compound & space group & functional & result \\
\hline
CoNiZn$_{6}$ & I4/mmm, No. 139 & r²SCAN & product of resistivity and electron mean free path along the least favourable axis 13.3 ×10⁻¹⁶ Ω m² \\
Sn$_{4}$AsTe$_{2}$Se & P2/m, No. 10 & r2SCAN+rVV10 & product of resistivity and electron mean free path along the least favourable axis 26.0 ×10⁻¹⁶ Ω m² \\
MgZr2Ga & P4/mmm & r²SCAN & product of resistivity and electron mean free path along the least favourable axis 23.1 ×10⁻¹⁶ Ω m² \\
Y$_{3}$Sc$_{2}$ & C2/c, No. 15 & r²SCAN & product of resistivity and electron mean free path along the least favourable axis 30.0 ×10⁻¹⁶ Ω m²; spin polarization of the current 9 % \\
SrRhAl4Si2 & P4/mmm & r²SCAN & product of resistivity and electron mean free path along the least favourable axis 41.5 ×10⁻¹⁶ Ω m² \\
Sr6GaAl2 & Immm & r²SCAN & product of resistivity and electron mean free path along the least favourable axis 95.3 ×10⁻¹⁶ Ω m²; spin polarization of the current 5 % \\
MoMn$_{2}$ & P6$_{3}$/mmc, No. 194 & r²SCAN & product of resistivity and electron mean free path along the least favourable axis 34.5 ×10⁻¹⁶ Ω m² \\
Sc$_{2}$NbN$_{3}$ & Pnma, No. 62 & r²SCAN & product of resistivity and electron mean free path along the least favourable axis 22.0 ×10⁻¹⁶ Ω m² \\
LaPdPt3B & P6/mmm & r²SCAN & product of resistivity and electron mean free path along the least favourable axis 36.3 ×10⁻¹⁶ Ω m² \\
YZrRh & Pnma & r²SCAN & product of resistivity and electron mean free path along the least favourable axis 30.2 ×10⁻¹⁶ Ω m² \\
Sr2Pt6GaGe & C2/m & r²SCAN & product of resistivity and electron mean free path along the least favourable axis 41.6 ×10⁻¹⁶ Ω m² \\
Ag2Au2Al & Cmc21 & r²SCAN & product of resistivity and electron mean free path along the least favourable axis 15.2 ×10⁻¹⁶ Ω m² \\